Calculations on Sn₆Ag₆Sr [Immm] with r²SCAN yield a volume of 22.6 Å³/atom.

With r²SCAN, we obtain for cesium aluminate [Fd3̄m] (at 300 K) a frequency at which the normalised accumulated lattice thermal conductivity reaches 50% of 177 cm⁻¹ and a frequency at which the normalised accumulated lattice thermal conductivity reaches 90% of 415 cm⁻¹.